{"compound": "BiLaCa₂O₆", "space_group": "R3̄", "method": "GGA-PBEsol", "unit cell volume (hexagonal axes) [Å³]": 457.5, "number of atoms in the cell": 30, "volume per atom [Å³]": 15.25}
{"compound": "YLiI₄", "space_group": "P2/m", "method": "HSE06+D3", "unit cell volume (Z = 1) [Å³]": 229.8}
{"compound": "Ni₄PdPtFe₂", "space_group": "P4/mmm", "method": "LDA", "unit cell volume (8 atoms) [Å³]": 92.04, "volume per atom [Å³]": 11.51}
{"compound": "Fe4Co4SiGe3", "space_group": "P-1", "method": "r²SCAN", "remark": "doubtful: this method may have relaxed the cell to another structure than the given one", "unit cell volume [Å³]": 284.1, "number of atoms in the cell": 24}